Calculated properties

orthorhombic Sc$_{2}$RuCuGa$_{4}$ in #38
functional: r²SCAN
nearest-neighbour bond length d(Cu–Ga): 2.49 Å
nearest-neighbour bond length d(Ru–Ga): 2.54 Å
nearest-neighbour bond length d(Sc–Ru): 2.76 Å
nearest-neighbour bond length d(Sc–Cu): 2.79 Å

orthorhombic Rb$_{2}$AgBrF$_{3}$ in #38
functional: r²SCAN
nearest-neighbour bond length d(Ag–F): 2.08 Å
nearest-neighbour bond length d(Ag–Br): 2.49 Å
nearest-neighbour bond length d(Rb–F): 2.81 Å

Ca4AgAu2 in Cm
functional: r²SCAN
nearest-neighbour bond length d(Ag–Au): 2.89 Å
distance between nearest gold atoms: 2.95 Å
nearest-neighbour bond length d(Ca–Au): 3.02 Å
nearest-neighbour bond length d(Ca–Ag): 3.10 Å

orthorhombic Sc$_{3}$Sb$_{2}$P in #70
functional: r²SCAN
nearest-neighbour bond length d(Sc–P): 2.71 Å
nearest-neighbour bond length d(Sc–Sb): 2.86 Å

Cs2MnW3O12 in R-3m
functional: r2SCAN+U
nearest-neighbour bond length d(W–O): 1.87 Å
nearest-neighbour bond length d(Mn–O): 1.88 Å
nearest-neighbour bond length d(Cs–O): 3.19 Å

rhombohedral Nb$_{2}$Fe$_{3}$Zn in #166
functional: r²SCAN
distance between nearest iron atoms: 2.43 Å
nearest-neighbour bond length d(Fe–Zn): 2.47 Å
nearest-neighbour bond length d(Nb–Zn): 2.85 Å

orthorhombic CuInSn$_{2}$Se$_{5}$ in #36
functional: r2SCAN+rVV10
nearest-neighbour bond length d(Cu–Se): 2.36 Å
nearest-neighbour bond length d(In–Se): 2.63 Å
nearest-neighbour bond length d(Sn–Se): 2.66 Å

monoclinic Tm(NO$_{3}$)$_{3}$ (thulium(III) nitrate) in #14
functional: r2SCAN+rVV10
nearest-neighbour bond length d(N–O): 1.22 Å
nearest-neighbour bond length d(Tm–O): 2.28 Å

hexagonal GaTaSe$_{2}$ in #187
functional: r²SCAN
nearest-neighbour bond length d(Ta–Se): 2.58 Å
nearest-neighbour bond length d(Ga–Se): 2.85 Å

orthorhombic RbBeVO$_{4}$ in #33
functional: r²SCAN
nearest-neighbour bond length d(Be–O): 1.62 Å
nearest-neighbour bond length d(V–O): 1.68 Å
nearest-neighbour bond length d(Rb–O): 2.87 Å

Sc3SnS6 in R-3
functional: r²SCAN
nearest-neighbour bond length d(Sc–S): 2.52 Å
nearest-neighbour bond length d(Sn–S): 2.54 Å

rhombohedral CoAu$_{6}$Zn$_{12}$ in #166
functional: r²SCAN
nearest-neighbour bond length d(Co–Zn): 2.47 Å
nearest-neighbour bond length d(Au–Zn): 2.61 Å

Sr2CaAmO6 in P21/c
functional: r²SCAN
nearest-neighbour bond length d(Am–O): 2.05 Å
nearest-neighbour bond length d(Ca–O): 2.31 Å
nearest-neighbour bond length d(Sr–O): 2.49 Å

rhombohedral TlLaIn$_{2}$Cl$_{6}$ in #146
functional: r2SCAN+rVV10
nearest-neighbour bond length d(La–Cl): 2.79 Å
nearest-neighbour bond length d(In–Cl): 2.93 Å
nearest-neighbour bond length d(Tl–Cl): 3.10 Å

tetragonal Pd$_{6}$AlSe$_{2}$ in #107
functional: r²SCAN
nearest-neighbour bond length d(Pd–Se): 2.42 Å
nearest-neighbour bond length d(Pd–Al): 2.70 Å
distance between nearest palladium atoms: 2.72 Å

triclinic C$_{14}$H$_{12}$N$_{2}$O$_{8}$ in #2
functional: r2SCAN+rVV10
nearest-neighbour bond length d(H–O): 0.99 Å
nearest-neighbour bond length d(H–N): 1.06 Å
nearest-neighbour bond length d(C–H): 1.08 Å
nearest-neighbour bond length d(C–O): 1.21 Å
distance between nearest carbon atoms: 1.38 Å

ScNiGa4 in Cmcm
functional: r²SCAN
nearest-neighbour bond length d(Ni–Ga): 2.33 Å
distance between nearest gallium atoms: 2.62 Å
nearest-neighbour bond length d(Sc–Ga): 2.77 Å

tetragonal Cu$_{3}$In in #139
functional: r²SCAN
distance between nearest copper atoms: 2.67 Å
nearest-neighbour bond length d(Cu–In): 2.67 Å

K2LiCrSe4 in Fddd
functional: r2SCAN+rVV10
nearest-neighbour bond length d(Cr–Se): 2.26 Å
nearest-neighbour bond length d(Li–Se): 2.51 Å
nearest-neighbour bond length d(K–Se): 3.36 Å

monoclinic Mg$_{2}$VN$_{3}$ in #15
functional: r²SCAN
nearest-neighbour bond length d(V–N): 1.78 Å
nearest-neighbour bond length d(Mg–N): 2.09 Å

orthorhombic BaCa$_{14}$Mg in #38
functional: r²SCAN
nearest-neighbour bond length d(Ca–Mg): 3.82 Å
distance between nearest calcium atoms: 3.84 Å
nearest-neighbour bond length d(Ba–Ca): 3.90 Å

BaPdO2 in P4/mmm
functional: r²SCAN
nearest-neighbour bond length d(Pd–O): 2.05 Å
nearest-neighbour bond length d(Ba–O): 2.79 Å

ScTaIr2 in Pm
functional: r²SCAN
nearest-neighbour bond length d(Ta–Ir): 2.65 Å
nearest-neighbour bond length d(Sc–Ir): 2.72 Å

orthorhombic Ba$_{3}$Sr$_{4}$Sn$_{4}$ in #71
functional: r²SCAN
distance between nearest tin atoms: 3.05 Å
nearest-neighbour bond length d(Sr–Sn): 3.35 Å
nearest-neighbour bond length d(Ba–Sn): 3.70 Å

orthorhombic LiB$_{15}$ in #74
functional: r²SCAN
distance between nearest boron atoms: 1.60 Å
nearest-neighbour bond length d(Li–B): 2.44 Å

orthorhombic Mg$_{8}$AgAl$_{2}$ in #71
functional: r²SCAN
nearest-neighbour bond length d(Mg–Ag): 2.74 Å
nearest-neighbour bond length d(Mg–Al): 2.91 Å
distance between nearest magnesium atoms: 3.00 Å

monoclinic Rb$_{3}$CuCd$_{2}$F$_{9}$ in #12
functional: r²SCAN
nearest-neighbour bond length d(Cu–F): 1.90 Å
nearest-neighbour bond length d(Cd–F): 2.20 Å
nearest-neighbour bond length d(Rb–F): 2.96 Å

monoclinic Sr$_{6}$Si$_{2}$O in #14
functional: r²SCAN
nearest-neighbour bond length d(Sr–O): 2.59 Å
nearest-neighbour bond length d(Sr–Si): 3.15 Å

tetragonal Ca$_{2}$AlTaO$_{6}$ in #87
functional: r²SCAN
nearest-neighbour bond length d(Al–O): 1.89 Å
nearest-neighbour bond length d(Ta–O): 1.97 Å
nearest-neighbour bond length d(Ca–O): 2.44 Å

orthorhombic CuPdGaO$_{4}$ in #74
functional: r2SCAN+U
nearest-neighbour bond length d(Ga–O): 1.98 Å
nearest-neighbour bond length d(Cu–O): 2.02 Å
nearest-neighbour bond length d(Pd–O): 2.03 Å

hexagonal Sc$_{2}$N in #186
functional: r²SCAN
nearest-neighbour bond length d(Sc–N): 2.21 Å

tetragonal La$_{4}$Zn$_{3}$Bi$_{8}$ in #121
functional: r2SCAN+rVV10
nearest-neighbour bond length d(Zn–Bi): 2.82 Å
distance between nearest bismuth atoms: 3.25 Å
nearest-neighbour bond length d(La–Bi): 3.39 Å